Calculated properties

According to r2SCAN, intermetallic HfRhPtGa (I-4m2, No. 119) (remark: metallic, and in good metals electrons carry most of the heat) has an electronic thermal conductivity by Wiedemann Franz at 300 K (PBEsol) of 32 W/(m K), a bulk over shear modulus of 3.17, a longitudinal sound speed of 4.50 km/s, a transverse sound speed of 2.12 km/s, a mean sound speed of 2.38 km/s, a Debye temperature of 284 K and a minimum lattice thermal conductivity of 0.78 W/(m K).

According to r2SCAN, AgVWO6 (silver vanadium tungsten oxide) (P-31c, No. 163) has a mean Bader charge (Ag) of 0.92 e, a mean Bader charge (V) of 2.33 e, a mean Bader charge (W) of 3.10 e and a mean Bader charge (O) of -1.06 e.